DFT results

Within r2SCAN+SOC, free carriers (electrons) in BiNbO4 in Cmc2_1, orthorhombic is found to have a Seebeck coefficient α for a doping density of 1e+18/cm³ at 900 K of -663 μV/K, a Seebeck coefficient α for a doping density of 1e+19/cm³ at 900 K of -465 μV/K, a Seebeck coefficient α for a doping density of 1e+20/cm³ at 900 K of -273 μV/K and a Seebeck coefficient α for a doping density of 1e+21/cm³ at 900 K of -124 μV/K.

Electrons in BaScS2F in P4/mmm was studied in r2SCAN+SOC, where its Seebeck coefficient α for a doping density of 1e+18/cm³ at 900 K equals -584 μV/K, its Seebeck coefficient α for a doping density of 1e+19/cm³ at 900 K equals -387 μV/K, its Seebeck coefficient α for a doping density of 1e+20/cm³ at 900 K equals -201 μV/K and its Seebeck coefficient α for a doping density of 1e+21/cm³ at 900 K equals -68 μV/K.

Free carriers (electrons) in Mg2C3 in Pnnm, orthorhombic was studied in r2SCAN+SOC, where its Seebeck coefficient α for a doping density of 1e+18/cm³ at 900 K equals -634 μV/K, its Seebeck coefficient α for a doping density of 1e+19/cm³ at 900 K equals -436 μV/K, its Seebeck coefficient α for a doping density of 1e+20/cm³ at 900 K equals -244 μV/K and its Seebeck coefficient α for a doping density of 1e+21/cm³ at 900 K equals -90 μV/K.

Within HSE06+SOC, free carriers (electrons) in Ba3CrO6 in Cmc2_1, orthorhombic (remark: The electrons are so heavy that they may hop rather than move in bands, which the calculation assumes) is found to have a Seebeck coefficient α for a doping density of 1e+18/cm³ at 900 K of -819 μV/K, a Seebeck coefficient α for a doping density of 1e+19/cm³ at 900 K of -628 μV/K, a Seebeck coefficient α for a doping density of 1e+20/cm³ at 900 K of -429 μV/K and a Seebeck coefficient α for a doping density of 1e+21/cm³ at 900 K of -228 μV/K.

Within HSE06+SOC, free carriers (electrons) in BaAl4S7 in Pmn2_1, orthorhombic is found to have a Seebeck coefficient α for a doping density of 1e+18/cm³ at 900 K of -630 μV/K, a Seebeck coefficient α for a doping density of 1e+19/cm³ at 900 K of -433 μV/K, a Seebeck coefficient α for a doping density of 1e+20/cm³ at 900 K of -249 μV/K and a Seebeck coefficient α for a doping density of 1e+21/cm³ at 900 K of -106 μV/K.

Within HSE06+SOC, holes in LaSiO3F in P-62c is found to have a Seebeck coefficient α for a doping density of 1e+18/cm³ at 900 K of 793 μV/K, a Seebeck coefficient α for a doping density of 1e+19/cm³ at 900 K of 594 μV/K, a Seebeck coefficient α for a doping density of 1e+20/cm³ at 900 K of 396 μV/K and a Seebeck coefficient α for a doping density of 1e+21/cm³ at 900 K of 196 μV/K.

Free carriers (electrons) in SrLaTa2O3N3 in P1, triclinic was studied in r2SCAN+SOC, where its Seebeck coefficient α for a doping density of 1e+18/cm³ at 900 K equals -649 μV/K, its Seebeck coefficient α for a doping density of 1e+19/cm³ at 900 K equals -453 μV/K, its Seebeck coefficient α for a doping density of 1e+20/cm³ at 900 K equals -261 μV/K and its Seebeck coefficient α for a doping density of 1e+21/cm³ at 900 K equals -103 μV/K.

Within r2SCAN+SOC, free carriers (electrons) in PtF4 in Fdd2, orthorhombic (remark: The electrons are so heavy that they may hop rather than move in bands, which the calculation assumes) is found to have a Seebeck coefficient α for a doping density of 1e+18/cm³ at 900 K of -848 μV/K, a Seebeck coefficient α for a doping density of 1e+19/cm³ at 900 K of -655 μV/K, a Seebeck coefficient α for a doping density of 1e+20/cm³ at 900 K of -457 μV/K and a Seebeck coefficient α for a doping density of 1e+21/cm³ at 900 K of -257 μV/K.

Free carriers (electrons) in RbAsO2 in Pbcm, orthorhombic was studied in r2SCAN+SOC, where its Seebeck coefficient α for a doping density of 1e+18/cm³ at 900 K equals -831 μV/K, its Seebeck coefficient α for a doping density of 1e+19/cm³ at 900 K equals -633 μV/K, its Seebeck coefficient α for a doping density of 1e+20/cm³ at 900 K equals -434 μV/K and its Seebeck coefficient α for a doping density of 1e+21/cm³ at 900 K equals -237 μV/K.

Within HSE06+SOC, free carriers (electrons) in beta-SnF2 in P2_12_12_1, orthorhombic is found to have a Seebeck coefficient α for a doping density of 1e+18/cm³ at 900 K of -713 μV/K, a Seebeck coefficient α for a doping density of 1e+19/cm³ at 900 K of -515 μV/K, a Seebeck coefficient α for a doping density of 1e+20/cm³ at 900 K of -321 μV/K and a Seebeck coefficient α for a doping density of 1e+21/cm³ at 900 K of -149 μV/K.

Hole carriers in BeP2 in P2_1/c, monoclinic was studied in HSE06+SOC, where its Seebeck coefficient α for a doping density of 1e+18/cm³ at 900 K equals 643 μV/K, its Seebeck coefficient α for a doping density of 1e+19/cm³ at 900 K equals 445 μV/K, its Seebeck coefficient α for a doping density of 1e+20/cm³ at 900 K equals 250 μV/K and its Seebeck coefficient α for a doping density of 1e+21/cm³ at 900 K equals 90 μV/K.

Free carriers (electrons) in ordered Hf0.75Ti0.25O2 in P-1, triclinic was studied in HSE06+SOC (remark: The electrons are so heavy that they may hop rather than move in bands, which the calculation assumes), where its Seebeck coefficient α for a doping density of 1e+18/cm³ at 900 K equals -844 μV/K, its Seebeck coefficient α for a doping density of 1e+19/cm³ at 900 K equals -645 μV/K, its Seebeck coefficient α for a doping density of 1e+20/cm³ at 900 K equals -447 μV/K and its Seebeck coefficient α for a doping density of 1e+21/cm³ at 900 K equals -248 μV/K.

Within r2SCAN+SOC, free carriers (electrons) in CdP2 in I4_122, tetragonal (remark: The undoped crystal's own electrons and holes change the coefficient by 10 μV/K or more up to 10¹⁸ per cm³ at 900 K, and the second set's often at heavier doping and lower temperature too. Those values hang on the gap, and on giving electrons and holes the same relaxation time. r2SCAN usually makes a gap too narrow. HSE06 gives these bands a gap of 1.36 eV) is found to have a Seebeck coefficient α for a doping density of 1e+18/cm³ at 900 K of -536 μV/K, a Seebeck coefficient α for a doping density of 1e+19/cm³ at 900 K of -356 μV/K and a Seebeck coefficient α for a doping density of 1e+20/cm³ at 900 K of -176 μV/K.

Within r2SCAN+SOC, hole carriers in Sr2ZnAsN in P2_1/m, monoclinic (remark: The undoped crystal's own electrons and holes change the coefficient by 10 μV/K or more up to 10¹⁸ per cm³ at 900 K, and the second set's often at heavier doping and lower temperature too. Those values hang on the gap, and on giving electrons and holes the same relaxation time. r2SCAN usually makes a gap too narrow) is found to have a Seebeck coefficient α for a doping density of 1e+18/cm³ at 900 K of 575 μV/K, a Seebeck coefficient α for a doping density of 1e+19/cm³ at 900 K of 397 μV/K, a Seebeck coefficient α for a doping density of 1e+20/cm³ at 900 K of 207 μV/K and a Seebeck coefficient α for a doping density of 1e+21/cm³ at 900 K of 49 μV/K.

Hole carriers in CaHfGeO5 in C2/c, monoclinic was studied in r2SCAN+SOC, where its Seebeck coefficient α for a doping density of 1e+18/cm³ at 900 K equals 803 μV/K, its Seebeck coefficient α for a doping density of 1e+19/cm³ at 900 K equals 605 μV/K, its Seebeck coefficient α for a doping density of 1e+20/cm³ at 900 K equals 407 μV/K and its Seebeck coefficient α for a doping density of 1e+21/cm³ at 900 K equals 210 μV/K.

Within r2SCAN+SOC, electrons in ScInS3 in P21/m is found to have a Seebeck coefficient α for a doping density of 1e+18/cm³ at 900 K of -745 μV/K, a Seebeck coefficient α for a doping density of 1e+19/cm³ at 900 K of -546 μV/K, a Seebeck coefficient α for a doping density of 1e+20/cm³ at 900 K of -349 μV/K and a Seebeck coefficient α for a doping density of 1e+21/cm³ at 900 K of -162 μV/K.

Hole carriers in TaSiAs in P4/nmm, tetragonal was studied in r2SCAN+SOC (remark: The undoped crystal's own electrons and holes change the coefficient by 10 μV/K or more up to 10²¹ per cm³ at 300 K, up to 10²¹ at 600 K and up to 10²¹ at 900 K, and the second set's often at heavier doping and lower temperature too. Those values hang on the overlap, and on giving electrons and holes the same relaxation time. r2SCAN can close a real gap. HSE06 gives these bands no gap), where its Seebeck coefficient α for a doping density of 1e+18/cm³ at 900 K equals 0 μV/K, its Seebeck coefficient α for a doping density of 1e+19/cm³ at 900 K equals 0 μV/K, its Seebeck coefficient α for a doping density of 1e+20/cm³ at 900 K equals 1 μV/K and its Seebeck coefficient α for a doping density of 1e+21/cm³ at 900 K equals 13 μV/K.

Within r2SCAN+SOC, free carriers (electrons) in SmVO4 in I4_1/amd, tetragonal is found to have a Seebeck coefficient α for a doping density of 1e+18/cm³ at 900 K of -656 μV/K, a Seebeck coefficient α for a doping density of 1e+19/cm³ at 900 K of -458 μV/K, a Seebeck coefficient α for a doping density of 1e+20/cm³ at 900 K of -264 μV/K and a Seebeck coefficient α for a doping density of 1e+21/cm³ at 900 K of -99 μV/K.

Within HSE06+SOC, free carriers (electrons) in Cu2InGaSe4 in I-42m, tetragonal is found to have a Seebeck coefficient α for a doping density of 1e+18/cm³ at 900 K of -349 μV/K, a Seebeck coefficient α for a doping density of 1e+19/cm³ at 900 K of -181 μV/K and a Seebeck coefficient α for a doping density of 1e+20/cm³ at 900 K of -97 μV/K.

Within HSE06+SOC, free carriers (electrons) in PbFCl-type SrBrF is found to have a Seebeck coefficient α for a doping density of 1e+18/cm³ at 900 K of -584 μV/K, a Seebeck coefficient α for a doping density of 1e+19/cm³ at 900 K of -387 μV/K, a Seebeck coefficient α for a doping density of 1e+20/cm³ at 900 K of -200 μV/K and a Seebeck coefficient α for a doping density of 1e+21/cm³ at 900 K of -62 μV/K.

Free carriers (electrons) in Ga3AsS3 in Cm, monoclinic was studied in r2SCAN+SOC, where its Seebeck coefficient α for a doping density of 1e+18/cm³ at 900 K equals -507 μV/K, its Seebeck coefficient α for a doping density of 1e+19/cm³ at 900 K equals -318 μV/K and its Seebeck coefficient α for a doping density of 1e+20/cm³ at 900 K equals -164 μV/K.

Within r2SCAN+SOC, hole carriers in Ba2YCu5S6 in C2/m, monoclinic (remark: The undoped crystal's own electrons and holes change the coefficient by 10 μV/K or more up to 10¹⁸ per cm³ at 900 K, and the second set's often at heavier doping and lower temperature too. Those values hang on the gap, and on giving electrons and holes the same relaxation time. r2SCAN usually makes a gap too narrow. HSE06 gives these bands a gap of 1.83 eV) is found to have a Seebeck coefficient α for a doping density of 1e+18/cm³ at 900 K of 557 μV/K, a Seebeck coefficient α for a doping density of 1e+19/cm³ at 900 K of 501 μV/K, a Seebeck coefficient α for a doping density of 1e+20/cm³ at 900 K of 309 μV/K and a Seebeck coefficient α for a doping density of 1e+21/cm³ at 900 K of 142 μV/K.

Within HSE06+SOC, hole carriers in RbSc3F10 in Pmma, orthorhombic is found to have a Seebeck coefficient α for a doping density of 1e+18/cm³ at 900 K of 803 μV/K, a Seebeck coefficient α for a doping density of 1e+19/cm³ at 900 K of 605 μV/K, a Seebeck coefficient α for a doping density of 1e+20/cm³ at 900 K of 406 μV/K and a Seebeck coefficient α for a doping density of 1e+21/cm³ at 900 K of 201 μV/K.

Free carriers (electrons) in BeS in P6_3mc, hexagonal was studied in HSE06+SOC, where its Seebeck coefficient α for a doping density of 1e+18/cm³ at 900 K equals -622 μV/K, its Seebeck coefficient α for a doping density of 1e+19/cm³ at 900 K equals -424 μV/K, its Seebeck coefficient α for a doping density of 1e+20/cm³ at 900 K equals -229 μV/K and its Seebeck coefficient α for a doping density of 1e+21/cm³ at 900 K equals -74 μV/K.

Within r2SCAN+SOC, hole carriers in rhombohedral perovskite LaAlO3 is found to have a Seebeck coefficient α for a doping density of 1e+18/cm³ at 900 K of 888 μV/K, a Seebeck coefficient α for a doping density of 1e+19/cm³ at 900 K of 690 μV/K, a Seebeck coefficient α for a doping density of 1e+20/cm³ at 900 K of 492 μV/K and a Seebeck coefficient α for a doping density of 1e+21/cm³ at 900 K of 296 μV/K.

Free carriers (electrons) in SrInTaO5 in C2/c, monoclinic was studied in HSE06+SOC, where its Seebeck coefficient α for a doping density of 1e+18/cm³ at 900 K equals -544 μV/K, its Seebeck coefficient α for a doping density of 1e+19/cm³ at 900 K equals -348 μV/K and its Seebeck coefficient α for a doping density of 1e+20/cm³ at 900 K equals -165 μV/K.

Holes in BaMoON2 in C2221 was studied in r2SCAN+SOC (remark: The undoped crystal's own electrons and holes change the coefficient by 10 μV/K or more up to 10¹⁸ per cm³ at 900 K, and the second set's often at heavier doping and lower temperature too. Those values hang on the gap, and on giving electrons and holes the same relaxation time. r2SCAN usually makes a gap too narrow. HSE06 gives these bands a gap of 1.85 eV), where its Seebeck coefficient α for a doping density of 1e+18/cm³ at 900 K equals 586 μV/K, its Seebeck coefficient α for a doping density of 1e+19/cm³ at 900 K equals 609 μV/K, its Seebeck coefficient α for a doping density of 1e+20/cm³ at 900 K equals 414 μV/K and its Seebeck coefficient α for a doping density of 1e+21/cm³ at 900 K equals 223 μV/K.

Within r2SCAN+SOC, hole carriers in Sr3SiO in Imma, orthorhombic (remark: The undoped crystal's own electrons and holes change the coefficient by 10 μV/K or more up to 10¹⁸ per cm³ at 600 K and up to 10¹⁹ at 900 K, and the second set's often at heavier doping and lower temperature too. Those values hang on the gap, and on giving electrons and holes the same relaxation time. r2SCAN usually makes a gap too narrow. HSE06 gives these bands a gap of 0.58 eV) is found to have a Seebeck coefficient α for a doping density of 1e+18/cm³ at 900 K of 63 μV/K, a Seebeck coefficient α for a doping density of 1e+19/cm³ at 900 K of 280 μV/K, a Seebeck coefficient α for a doping density of 1e+20/cm³ at 900 K of 203 μV/K and a Seebeck coefficient α for a doping density of 1e+21/cm³ at 900 K of 78 μV/K.

Within HSE06+SOC, free carriers (electrons) in BiSbF8 in P2_1/m, monoclinic is found to have a Seebeck coefficient α for a doping density of 1e+18/cm³ at 900 K of -640 μV/K, a Seebeck coefficient α for a doping density of 1e+19/cm³ at 900 K of -442 μV/K, a Seebeck coefficient α for a doping density of 1e+20/cm³ at 900 K of -250 μV/K and a Seebeck coefficient α for a doping density of 1e+21/cm³ at 900 K of -92 μV/K.

Holes in Sr2Mg(BO3)2 in C2/m was studied in HSE06+SOC, where its Seebeck coefficient α for a doping density of 1e+18/cm³ at 900 K equals 774 μV/K, its Seebeck coefficient α for a doping density of 1e+19/cm³ at 900 K equals 576 μV/K, its Seebeck coefficient α for a doping density of 1e+20/cm³ at 900 K equals 378 μV/K and its Seebeck coefficient α for a doping density of 1e+21/cm³ at 900 K equals 185 μV/K.

Within HSE06+SOC, hole carriers in BiGa3(BO3)4 in R32, rhombohedral is found to have a Seebeck coefficient α for a doping density of 1e+18/cm³ at 900 K of 759 μV/K, a Seebeck coefficient α for a doping density of 1e+19/cm³ at 900 K of 560 μV/K, a Seebeck coefficient α for a doping density of 1e+20/cm³ at 900 K of 363 μV/K and a Seebeck coefficient α for a doping density of 1e+21/cm³ at 900 K of 171 μV/K.

Free carriers (electrons) in LaScS3 in Pnma, orthorhombic was studied in r2SCAN+SOC, where its Seebeck coefficient α for a doping density of 1e+18/cm³ at 900 K equals -763 μV/K, its Seebeck coefficient α for a doping density of 1e+19/cm³ at 900 K equals -565 μV/K, its Seebeck coefficient α for a doping density of 1e+20/cm³ at 900 K equals -368 μV/K and its Seebeck coefficient α for a doping density of 1e+21/cm³ at 900 K equals -178 μV/K.